First-principles data

Compound & Space group & Theory & Result \\
\hline
tetragonal YOF & P4/nmm & r2SCAN & m_e* (DOS) 0.57 m₀; N_C (300 K) 1.1e+19 cm⁻³; ΔE to next CB 0.86 eV; hole effective mass m_h* 1.9 m₀; m_dh* 10 m₀; effective density of states in the valence band at 300 K 7.9e+20 cm⁻³ \\
KIBrF & #160 & r2SCAN+rVV10 & m_e* (DOS) 0.78 m₀; N_C (300 K) 1.7e+19 cm⁻³; ΔE to next CB 3.32 eV; hole effective mass m_h* 2.6 m₀; m_dh* 4.5 m₀; effective density of states in the valence band at 300 K 2.4e+20 cm⁻³ \\
potassium lanthanum neptunium sulfide K₂LaNpS₄ & #10 & r2SCAN+rVV10 & m_e* (DOS) 1.2 m₀; N_C (300 K) 3.3e+19 cm⁻³; energy offset of the next same-spin conduction band 0.03 eV; hole effective mass m_h* 6.2 m₀; m_dh* 6.0 m₀; effective density of states in the valence band at 300 K 3.7e+20 cm⁻³ \\
francium iron vanadium fluoride FrFeVF₆ & #74 & r2SCAN+U & m_e* (DOS) 36 m₀; N_C (300 K) 5.5e+21 cm⁻³; energy offset of the next same-spin conduction band 0.00 eV; m_dh* 33 m₀; effective density of states in the valence band at 300 K 4.7e+21 cm⁻³; splitting between the top valence band and the next same-spin band 0.00 eV \\